First-principles data

1. SeTeV (P3m1, #156): PBEsol+DMFT linear specific heat coefficient γ 19.356 mJ/(mol K²)
2. Al2CuO4 (I41/amd, #141): r²SCAN entropy of lattice vibrations at 50 K 5.6 J/(mol K), entropy of lattice vibrations at 100 K 18.9 J/(mol K), entropy of lattice vibrations at 200 K 58.8 J/(mol K), entropy of lattice vibrations at 298 K 100.1 J/(mol K), entropy of lattice vibrations at 600 K 199.5 J/(mol K), entropy of lattice vibrations at 1000 K 282.8 J/(mol K); vs experimental value: Al2CuO4 (Fd-3m): standard entropy 111.3 J/(mol K) (298 K)
3. amorphous Ge0.07As0.25Sb0.06Te0.62: r2SCAN+rVV10 (remark: a learned potential made the glass) vibrational entropy at 300 K 5.71 k_B per atom, zero-point energy per atom 20.0 meV atom⁻¹
4. Ca2Ag5Al5 (Amm2): r²SCAN formation energy relative to the convex hull 37 meV atom⁻¹, atomisation energy per atom 3.29 eV/atom, N(EF) 0.27 per eV per atom, unrenormalized Sommerfeld coefficient γ0 7.6 mJ/(mol K²), density 5.16 g/cc
5. BaGaLaO4 (P212121, #19): r²SCAN heat capacity at 50 K and constant volume 35.7 J/(mol K), heat capacity at 100 K and constant volume 79.1 J/(mol K), heat capacity at 200 K and constant volume 124.6 J/(mol K), heat capacity at 298 K and constant volume 145.6 J/(mol K), heat capacity at 600 K and constant volume 165.9 J/(mol K), heat capacity at 1000 K and constant volume 171.5 J/(mol K)
6. CsMo6Te7 (R-3, #148): r2SCAN+rVV10 formation energy relative to the convex hull 1 meV atom⁻¹, atomisation energy per atom 4.33 eV/atom, N(EF) 0.31 per eV per atom, unrenormalized Sommerfeld coefficient γ0 10.4 mJ/(mol K²), density 6.80 g/cc, formation enthalpy with spin-orbit coupling -0.449 eV/atom
7. AuCa3Pd2 (Cmmm, #65): r²SCAN formation energy relative to the convex hull 23 meV atom⁻¹, atomisation energy per atom 3.70 eV/atom, N(EF) 0.28 per eV per atom, unrenormalized Sommerfeld coefficient γ0 3.90 mJ/(mol K²), density 6.60 g/cc, formation enthalpy with spin-orbit coupling -0.721 eV/atom
8. Ti3Pt4Bi2Sb2 (I-42m): r²SCAN heat capacity at 50 K and constant volume 92 J/(mol K), heat capacity at 100 K and constant volume 185 J/(mol K), heat capacity at 200 K and constant volume 244 J/(mol K), heat capacity at 298 K and constant volume 261 J/(mol K), heat capacity at 600 K and constant volume 271 J/(mol K), heat capacity at 1000 K and constant volume 273 J/(mol K)
9. IrW (P4/mmm, #123): PET-OMAD-S (machine-learned potential) entropy at 298.15 K 72.62 J/(mol K)
10. amorphous As0.39Se0.42S0.19: r2SCAN+rVV10 (remark: a learned potential made the glass) vibrational entropy at 300 K 4.75 k_B per atom, zero-point energy per atom 29.6 meV atom⁻¹
11. RuV2 (I4/mmm, #139): r²SCAN minimum optical phonon frequency ω_min at the Γ point (imaginary modes negative) 197.4 cm-1, isotropically averaged linear thermal expansion coefficient (TEC) at room temperature 6.325 10⁻⁶/K, basal-plane linear expansion coefficient α⊥ at room temperature 6.525 10⁻⁶/K, c-axis coefficient of thermal expansion (CTE) at room temperature 5.925 10⁻⁶/K, Gruneisen gamma at room temperature 1.671, constant-pressure heat capacity at room temperature 69.45 J/(mol K)
12. TiSn2 (Fddd), temperature: 300: self-consistent phonons (a learned potential corrected by r2SCAN, on DFT's structure as the potential relaxed it when warm) S_vib (300 K, SCPH, r2SCAN-corrected MLIP) 118.5 J/(mol K), dynamical stabilization temperature (SCPH, r2SCAN-corrected potential) 0.0 K, anharmonicity score at room temperature for classical nuclei from SCPH with an r²SCAN-corrected ML potential 0.21